compound; symmetry; theory; remark; result
LiGaHfCl6; P-31c; r2SCAN+rVV10 shifted to the HSE06 gap; -; "onset of direct absorption at 1 per μm 3.87 eV; calculated onset above band gap 0.35 eV; onset of direct absorption at 10 per μm 4.02 eV; direct absorption at 589 nm 0.00 per μm; efficiency of an ideal solar cell 0.5 μm thick by direct absorption 0.1 %"
W5Pt; Cmmm; HSE06 hybrid DFT; -; volume 15.7 Å³/atom
In6AlPSb6; Imm2; HSE06 hybrid DFT; doubtful: it includes the strain energy of another functional's geometry; energy of formation -0.23 eV/atom
Nb2Ni3Ge; P63/mmc; r2SCAN meta-GGA; -; "interband ε2 (3 eV) 16; interband ε2 (5 eV) 8.7"